DFT results

1. Sn–O glass (33.3 at.% Sn and 66.7 at.% O), point defect Ti_Sn: HSE06 (remark: this method failed its lab check; a learned potential made the glass; only 2 of 6 sites gave a value) standard deviation over sites of the 0/-1 transition level above the valence band edge 0.04 eV
2. Ta15Ru [Pm-3m]: r2SCAN D(E_F) 1.11 per eV per atom
3. Lu2SSe2 [Immm], -1% uniaxial strain along [001]: SevenNet-0 (machine-learned potential) volume 26.2 Å3/atom
4. Fr3Pt2O4 [Cmcm]: r²SCAN shifted to the HSE06 gap refractive index n along [100] at λ = 589 nm 2.19, refractive index at 589 nm for light polarized along b 1.93, real part of the refractive index for E ∥ c at 589 nm 0.02
5. Sc3ZnIn3 [C2/m]: r2SCAN magnetic moment per atom 0.12 μB per atom
6. C10H2I2O2S2 [P21/c]: r²SCAN+rVV10 Bader volume averaged over C sites 9.9 Å^3, Bader volume averaged over H sites 5.2 Å^3, Bader volume averaged over O sites 18.3 Å^3, Bader volume averaged over S sites 25.3 Å^3, Bader volume averaged over I sites 45.2 Å^3
7. Tl2CeSb2S6 [C2/m]: r²SCAN+rVV10 Bader volume averaged over Tl sites 31.2 Å^3, Bader volume averaged over Ce sites 18.7 Å^3, Bader volume averaged over Sb sites 20.0 Å^3, Bader volume averaged over S sites 29.7 Å^3
8. Fe3Zn22 [C2/m]: r2SCAN magnetic moment per atom 0.22 μB per atom
9. NiRh6Al5 [Cmmm]: r2SCAN elastic modulus c44 126 GPa, elastic modulus c55 126 GPa, elastic modulus c66 94.0 GPa
10. CsMnRuCl6 [P312]: r²SCAN+U+rVV10 E_f -1.38 eV atom⁻¹
11. CoSi contact to AlP(001): r2SCAN interfacial energy σ 2.01 J m-2
12. B2AsP [P-4m2], 2 + 2 superlattice: MGGAC hole conductivity effective mass (directional harmonic mean) 0.268 m_0, median optical transition energy E_med 6.757 eV
13. Cs2AgRhCl6 [P-3m1], -1% biaxial strain in the (10-10) plane: PET-OMAD-S (machine-learned potential) E_strain 0.376 meV atom⁻¹, mean biaxial stress (tension positive) -0.222 GPa
14. Mg2SbSe [R-3m]: r2SCAN absolute value of eQV_zz/h at the antimony nucleus 338 MHz, position of the highest-frequency peak in the antimony NQR spectrum 101 MHz, electric field gradient (EFG) V_zz at selenium nuclei 1.41 ×10²¹ V/m², Se-site field-gradient asymmetry parameter 0.00
15. FeCo5 [P-62m]: r2SCAN worst-axis resistivity scaling figure of merit ρ_0 × λ 8.28 ×10⁻¹⁶ Ω m², degree of spin polarization of the current 68 %
16. CaZn7O8 [P3m1], at 300 K: r2SCAN κ_lat 13 W/m-K, isotopically pure κ_ph 13 W/m-K, lattice thermal conductivity κ_L for 100 nm grains 7.9 W/m-K, lattice thermal diffusivity 4.7 mm²/s, isochoric volumetric heat capacity 2.70 MJ/(m³ K), anharmonic linewidth/frequency (heat-capacity-weighted, %) 1.6